Calculated properties

We ran evGW0@PBEsol on Ag₃AsS₄ (#31) and found that its calculated gap between filled and empty levels is 0.871 eV. When Gd₂GeBr₂ (#164) is calculated with r2SCAN+rVV10, the barrier to sliding is 1.25 meV/Å² and the barrier to sliding, at the harder gap if there are two is 1.25 meV/Å². We ran r2SCAN on ScNbO4 (Pnc2) and found that its electronic permittivity is 5.00, its ionic permittivity is 20.2, its refractive index is 2.24, its birefringence is 0.120, its reflectance below the gap is 0.146 and its electronic polarisability is 9.56 Å³ per formula unit. We ran HSE06 on Fe₂Pd₃Pt₃ (#69) (remark: not the ground state; doubtful: it includes the strain energy of another functional's geometry) and found that its energy of mixing from FePd3 and FePt3 in the Pm-3m structure is -4.995 meV/atom. We ran PBEsol on Ba3OS2 (P-3m1) (P3m1 order with 17% unlike pairs) and found that its mean electronic relative permittivity is 4.983 and its long-wavelength refractive index (mean over directions) is 2.232. When YMnSe₃ (#62) is calculated with HSE06, the calculated gap of one spin is 1.13 eV. When Cu3Mo4O12 (R-3) is calculated with r2SCAN+U, the energy of formation is -1.64 eV/atom. We ran r2SCAN on Mn₂FeSn₃(001) surface (#65) and found that its surface energy is 0.91 J/m2. When ZnGeO3 (Pnma) is calculated with r2SCAN, the calculated Kane energy of the transition across the least direct gap is 0.00 eV. We ran r2SCAN on Li₆H₅F (#12) and found that its mean Bader basin volume (Li) is 3.3 Å³, its mean Bader basin volume (H) is 12.6 Å³ and its mean Bader basin volume (F) is 14.2 Å³. We ran HSE06 on SrRhTeO6 (P312) and found that its energy of formation is -1.50 eV/atom. We ran r2SCAN on Zr₃Pd₄Sb₄ (#121) and found that its nearest neighbours (Zr–Pd) is 2.69 Å and its nearest neighbours (Pd–Sb) is 2.71 Å. When YSc3Al8 (R3m) is calculated with r2SCAN, the nearest neighbours (Al–Al) is 2.67 Å, the nearest neighbours (Sc–Al) is 3.11 Å and the nearest neighbours (Y–Al) is 3.17 Å. We ran r2SCAN+rVV10 on glassy 47.6Ta₂O₅–42.9Bi₂O₃–9.5GeO₂ (mol%) (remark: a learned potential made the glass) and found that its mean Born charge (Bi) is 4.28 e, its mean Born charge (Ge) is 3.80 e, its mean Born charge (O) is -2.51 e and its mean Born charge (Ta) is 5.96 e. We ran r2SCAN+rVV10 with HSE06 band edges on a magnesium vacancy defect (VMg) in MgCd₄S₅ (#82) and found that its zero phonon line (electron capture at charge -1) is 1.19 eV, its relaxation energy (electron capture at charge -1) is 0.52 eV, its mean phonon energy (electron capture at charge -1) is 18 meV, its lower bound on the Huang Rhys factor (electron capture at charge -1) is 29.2, its classical barrier to nonradiative capture (electron capture at charge -1) is 0.21 eV and its emission peak if radiative (electron capture at charge -1) is 0.66 eV. When Li₁₂UN₆ (#148) is calculated with r2SCAN, the calculated least direct gap with spin-orbit coupling is 1.72 eV.